Simulation summary

Formula  Functional  Remark  n-SBH [eV]  p-SBH [eV]
film of Ta2C(0001) on KF(100)  r²SCAN+rVV10 with HSE06 band edges  this method failed a lab check: a barrier's change between two metals on one substrate  1.26  7.14
Sb on GaP(110)  r²SCAN with HSE06 band edges  this method failed a lab check: a barrier's change between two contacts on one III–V crystal; this method failed a lab check: a barrier's change between two nitrides or other such compounds on Si or Ge  1.13  1.11